Simulation summary

[r2SCAN] GdY2As2 in Immm, no. 71: calculated density = 5.70 g/cm³, cohesive energy = 4.95 eV per atom, DOS at E_F = 0.523 per eV per atom
[PBE] KMn2F6 in Fd-3m, no. 227: calculated density = 2.93 g/cm³, signed distance to the hull of all other phases (positive above) = 24 meV atom⁻¹, cohesive energy = 4.26 eV per atom, DOS at E_F = 0.21 per eV per atom
[r2SCAN+rVV10] GaPBr4Cl4 in I-4, no. 82: calculated density = 2.98 g/cm³, cohesive energy = 2.63 eV per atom
[r2SCAN+rVV10] KPdTlAs2 in Cmcm: calculated density = 6.29 g/cm³, signed distance to the hull of all other phases (positive above) = 45 meV atom⁻¹, cohesive energy = 3.14 eV per atom